First-principles data

At the SevenNet-0 (machine-learned potential) level, WTa₆Si (Pm-3) shows a unit cell volume of 139.1 Å³ and a number of formula units Z of 1. At the PBEsol+D3(BJ) level, GaS (R3m) shows a cell volume (hexagonal axes, Z = 6) of 245.6 Å³. At the PET-OMAD-S (machine-learned potential) level, ZnCdTe₂ (P3m1) shows a unit cell volume of 248.7 Å³, a number of formula units Z of 2 and a volume per atom of 31.09 Å³. According to SevenNet-l3i5 (machine-learned potential), ScMg₂ (Fd-3m) has a unit cell volume (Z = 8) of 561.8 Å³. At the DFT-HSE06 level, Sc₃Y₃P₂As₃Sb (Cm) shows a cell volume V (Z = 2) of 546.0 Å³. According to DFT-HSE06, YTeF (R-3m) has a unit cell volume (hexagonal axes, 18 atoms) of 439.6 Å³. At the DFT-PBEsol level, BiLaLi₂S₄ (P2/m) shows a unit cell volume (8 atoms) of 171.9 Å³. At the DFT-PBEsol level, AlW₅Ti₆ (Immm) shows a unit cell volume (Z = 2) of 374.1 Å³.